B2 PdAl (space group Pm-3m); DFT (r2SCAN); cell volume: 28.40 Å³; number of formula units Z: 1
SrPbCl4 (space group No. 129); vdW-DF-C09; cell volume: 308.5 Å³; number of formula units Z: 2
ScRhIn5 (space group No. 123); MACE-MPA-0 (machine-learned potential); cell volume (Z = 1): 157.9 Å³
ordered CdS0.2Se0.8 (space group No. 71); PET-MAD-S 1.6 (machine-learned potential); cell volume (20 atoms): 447.3 Å³
HfNi7 (space group No. 187); GAM; cell volume (8 atoms): 96.97 Å³; volume per atom: 12.12 Å³
CsMn2Ta3O10 (space group P4/mmm); PBE+U; cell volume (16 atoms): 238.9 Å³
BaGe7As6P6 (space group No. 2); DFT (PBEsol); cell volume (Z = 1): 448.8 Å³
zuktamrurite (iron diphosphide); DFT (r2SCAN); cell volume (Z = 2): 75.48 Å³; volume per atom: 12.58 Å³
Nd3Fe2Ga2 (space group No. 62); DFT (PBE); cell volume (28 atoms): 618.0 Å³
V3O7(OH) (space group No. 11); r2SCAN+rVV10; cell volume (Z = 2): 262.8 Å³; volume per atom: 10.95 Å³
MgSn2Br6 (space group P-31m); DFT (LDA); cell volume (9 atoms): 264.9 Å³
Na2Mg3H8 (space group No. 12); DFT (r2SCAN); cell volume (26 atoms): 316.7 Å³
silver thioaluminate (AgAlS2) (space group No. 156); AM05; cell volume (Z = 1): 71.68 Å³
InGa2Sb3 (space group R3); PET-OMAD-S (machine-learned potential); cell volume (hexagonal axes): 1097 Å³; number of formula units Z: 6
BiSb3Se4Te2 (space group No. 6); DFT (LDA); cell volume (Z = 1): 277.1 Å³; volume per atom: 27.71 Å³
Tl2GeSeTe (space group P21/m); DFT (PBEsol); cell volume (Z = 2): 290.4 Å³